Simulation summary

## MgZnO2 (#129), +3% uniaxial strain along [100]
PBEsol results
strain energy Es: 6.046 meV per atom
uniaxial stress σ (positive in tension): 6.795 GPa

## In5NP2As2 (R3m), -2.4% biaxial strain in the (0001) plane
r²SCAN+SOC results
strain energy Es: 12.64 meV per atom
average in-plane stress (tensile positive): -3.526 GPa

## ScGaN2 (#166), +0.8% uniaxial strain along [11-20]
r2SCAN results
strain energy Es: 0.532 meV per atom
uniaxial stress σ (positive in tension): 2.346 GPa

## Ag2GeS3 (#36), -3.6% uniaxial strain along [010], other dimensions held
PET-MAD-S 1.6 (machine-learned potential) results
strain energy Es: 7.800 meV per atom
uniaxial stress σ (positive in tension): -3.092 GPa

## CaZnO2 (#59), -2.4% biaxial strain in the (001) plane
PET-OMAD-S (machine-learned potential) results
strain energy Es: 11.80 meV per atom
average in-plane stress (tensile positive): -6.901 GPa

## Hg3ZnSeTe3 (#25), +1.6% biaxial strain in the (001) plane
GAM results
strain energy Es: 1.688 meV per atom
average in-plane stress (tensile positive): 0.526 GPa

## Mg2CdSn3O6 (#8), +4.5% shear strain between [100] and [010]
MACE-MPA-0+D3(BJ) (machine-learned potential) results
strain energy Es: 0.989 meV per atom
shear stress component: 0.400 GPa

## TiCr2AlC2 (P63/mmc), -2% uniaxial strain along [0001]
MACE-MPA-0 (machine-learned potential) results
strain energy Es: 3.264 meV per atom
uniaxial stress σ (positive in tension): -4.921 GPa